{"formula": "MgCdGe2P4", "sg": "I-4", "xc": "DFT (PBEsol)", "remark": "doubtful", "CBM effective mass [m_0]": 0.17}
{"formula": "RbCo2CrCl8", "sg": "R-3", "xc": "r2SCAN+U+rVV10", "volume magnetization μ0M [T]": 0.12}
{"formula": "Li2(N2H4)(BH4)2", "sg": "P212121", "xc": "r2SCAN+rVV10", "C44 [GPa]": 5.5, "C55 [GPa]": 9.1, "C66 [GPa]": 13.2}
{"formula": "LuMgTi4Co6", "sg": "I4/mmm", "xc": "DFT (r2SCAN)", "remark": "doubtful", "lowest optical phonon frequency at Γ (imaginary shown as negative) [cm⁻¹]": 98.90}
{"formula": "hexagonal GaSr6N5", "sg": "P63/mcm, hexagonal", "xc": "r2SCAN + spin-orbit coupling", "spin-splitting energy ΔE (VB) [meV]": 0.00, "valence-band spin-splitting coefficient α [eV Å]": 0.00, "conduction-band spin splitting Δc [meV]": 0.00, "spin-splitting coefficient αCB [eV Å]": 0.00}
{"formula": "trigonal Cd2CaP2", "sg": "P-3m1, trigonal", "xc": "HSE06 + spin-orbit coupling", "carrier concentration n = p in the undoped material at 900 K [cm^-3]": 1.6e+15}
{"formula": "tetragonal AgSrTeF", "sg": "P4/nmm, tetragonal", "xc": "hybrid DFT (HSE06)", "calculated minimum vertical gap between the valence and conduction bands [eV]": 2.22, "calculated E_gap with SO coupling [eV]": 1.98, "calculated lowest direct bandgap including spin-orbit interaction [eV]": 1.98}
{"formula": "orthorhombic K2BiMoO8P", "sg": "Ibca, orthorhombic", "xc": "DFT (r2SCAN)", "B/G ratio": 2.74, "compressional wave velocity [km s⁻¹]": 4.36, "vt [km s⁻¹]": 2.16, "average sound speed v_avg [km s⁻¹]": 2.42, "Debye characteristic temperature [K]": 282, "κ_min [W/mK]": 0.74}
{"formula": "film of Sr(111) on C(0001) (graphite type)", "xc": "r2SCAN+rVV10", "equilibrium interface separation deq [Å]": 2.56}
{"formula": "HoMn6Sn6", "sg": "P6/mmm", "xc": "DFT (r2SCAN)", "remark": "4f moments left out", "logarithmic derivative of the magnetic moment with respect to volume": 0.90, "bulk modulus of elasticity [GPa]": 63.4}
{"formula": "hexagonal Pt3YbB2", "sg": "P6/mmm, hexagonal", "xc": "TPSS", "DOS near EF (about ±0.2 eV) [states/eV per atom]": 0.280}
{"formula": "cubic CoIrMnGe", "sg": "F-43m, cubic", "xc": "hybrid DFT (HSE06)", "lowest optical phonon frequency at Γ (imaginary shown as negative) [cm⁻¹]": 173.6}
{"formula": "La2Pt4AuSi3", "sg": "P-4m2", "xc": "DFT (r2SCAN)", "La 5d PDOS per atom integrated over occupied states": 2.1, "centroid of the occupied La 5d PDOS (EF = 0) [eV]": -3.06, "La 4f PDOS per atom integrated over occupied states": 0.2, "centroid of the occupied La 4f PDOS (EF = 0) [eV]": -2.35, "Pt 5d PDOS per atom integrated over occupied states": 9.0, "centroid of the occupied Pt 5d PDOS (EF = 0) [eV]": -3.92}
{"formula": "Sc2RhPdAl4", "sg": "Amm2", "xc": "DFT (r2SCAN)", "plasma energy ħω_p [eV]": 4.12, "root-mean-square Fermi velocity [×10⁵ m/s]": 4.35, "λ × ρ0 [×10⁻¹⁶ Ω m²]": 13.5, "min. plasma freq. [eV]": 3.61, "highest plasma frequency ωp in any direction [eV]": 4.57, "electrical resistivity times electron mean free path (ρ·λ) for transport along the best axis [×10⁻¹⁶ Ω m²]": 11.9}
{"formula": "cubic Rh2HgSe4", "sg": "Fd-3m, cubic", "xc": "DFT (r2SCAN)", "E(VB) − E(VB−1) [eV]": 0.00}
{"formula": "trigonal NiZnHgF6", "sg": "P-31c, trigonal", "xc": "r2SCAN+U", "G [GPa]": 23.0, "tensile modulus [GPa]": 63.7, "Poisson's coefficient ν": 0.38, "mass density [g/cm³]": 6.21, "bulk modulus of elasticity [GPa]": 85.9, "universal elastic anisotropy (AU)": 0.64}
{"formula": "orthorhombic CoFeTa2", "sg": "Amm2, orthorhombic", "xc": "DFT (r2SCAN)", "Ta 5d PDOS per atom integrated over occupied states": 4.1, "centroid of the occupied Ta 5d PDOS (EF = 0) [eV]": -2.64, "Fe 3d PDOS per atom integrated over occupied states": 6.9, "centroid of the occupied Fe 3d PDOS (EF = 0) [eV]": -1.78, "Co 3d PDOS per atom integrated over occupied states": 7.8, "centroid of the occupied Co 3d PDOS (EF = 0) [eV]": -2.16}
{"formula": "BaGeSiS4", "sg": "P21/m", "case": "As on Ge's site", "xc": "hybrid DFT (HSE06)", "remark": "further charges may be stable", "ε(-/+) − Ev [eV]": 2.01, "Ec − ε(-/+) [eV]": 1.39}
{"formula": "film of Al(001) on ZrO2(100) (polar orthorhombic hafnia type)", "xc": "r2SCAN+rVV10", "equilibrium interface separation deq [Å]": 1.44}
{"formula": "rhombohedral VSiF6", "sg": "R-3, rhombohedral", "case": "neutral fluorine monovacancy, fluorine-rich environment", "xc": "r2SCAN+U", "ΔM_net [μ_B]": 1}
{"formula": "Co(10-10)/single-layer MoS2 contact", "xc": "r2SCAN+rVV10 with HSE06 band edges", "remark": "this method failed a lab check: a barrier's change between two contacts, against spectra", "n-SBH [eV]": 0.706, "p-SBH [eV]": 1.372}
{"formula": "tetragonal Cr4Nb2C3", "sg": "P4/mmm, tetragonal", "xc": "DFT (r2SCAN)", "maximum local magnetic moment [μ_B]": 2.73, "volume magnetization μ0M [T]": 0.15, "absolute spin polarisation at the Fermi level [%]": 4}
{"formula": "HfO2", "sg": "Pbcn", "xc": "DFT (r2SCAN)", "frequency of the highest polar LO mode [cm⁻¹]": 753}
{"formula": "trigonal Sn2Bi2Se5", "sg": "P-3m1, trigonal", "case": "free holes", "xc": "HSE06 + spin-orbit coupling", "absolute Seebeck coefficient S(T = 300 K) at doping level N = 1e+18 cm⁻³ [uV/K]": 332, "absolute Seebeck coefficient S(T = 300 K) at doping level N = 1e+19 cm⁻³ [uV/K]": 328, "absolute Seebeck coefficient S(T = 300 K) at doping level N = 1e+20 cm⁻³ [uV/K]": 172, "absolute Seebeck coefficient S(T = 300 K) at doping level N = 1e+21 cm⁻³ [uV/K]": 57}